First-principles data

compound & symmetry & system & method & remark & E_f [eV] \\
\hline
orthorhombic GaPdY & Pnma, No. 62 & neutral Ga monovacancy (V_Ga), gallium-rich environment & r²SCAN & - & 2.09 \\
rhombohedral N₈TaY₃Zr₃ & R-3m, No. 166 & neutral interstitial Ta (Taᵢ), 60-atom supercell, elemental reference states & OFR2 & doubtful: it includes the strain energy of another functional's geometry & -0.20 \\